crystal; space group; system; theory; result
Sr₂RhAuAl₄; Amm2, no. 38; -; r²SCAN; "unscreened plasma frequency 3.79 eV; vF,rms 5.43 ×10⁵ m/s; ρλ 19.9 ×10⁻¹⁶ Ω m²; smallest principal plasma frequency 3.17 eV; maximum plasma frequency 4.44 eV; ρλ product along the best axis 15.4 ×10⁻¹⁶ Ω m²"
Cu₂Te₂O₅Br₂; P4̄, no. 81; -; r2SCAN shifted to the HSE06 gap; "ordinary refractive index at 589 nm 2.14; real part of the refractive index for E ∥ c at 589 nm 2.29"
La₄BiSbO₁₀; P1̄, no. 2; without spin polarization; r2SCAN+rVV10; computed Eg^dir 3.43 eV
KNa₂SbCl₆; R3, no. 146; -; HSE; computed bandgap energy 4.51 eV